Simulation summary

* Sc$_2$PAlO$_6$ (R3): HSE06+BSE binding energy E$_b$ of the lowest-energy direct exciton 1.064 eV, excitation energy of the lowest-lying bright excitonic state 3.283 eV, BSE refractive index at 589 nm 2.075
* scheelite HfGeO$_4$, uniaxial [100] strain of +2.4%: HSE06+BSE binding energy E$_b$ of the lowest-energy direct exciton 0.416 eV, excitation energy of the lowest-lying bright excitonic state 5.673 eV, BSE refractive index at 589 nm 2.116
* AcGaF$_6$ (R$\bar{3}$m): HSE06+BSE binding energy E$_b$ of the lowest-energy direct exciton 1.252 eV, BSE refractive index at 589 nm 1.634
* SeO$_2$ (Pmc2$_1$), P = 1 GPa: HSE06+BSE binding energy E$_b$ of the lowest-energy direct exciton 1.157 eV, excitation energy of the lowest-lying bright excitonic state 4.402 eV, BSE refractive index at 589 nm 2.142 [expt.: SeO2 (P42/mbc) at ambient pressure: refractive index 1.76 (at 589 nm)]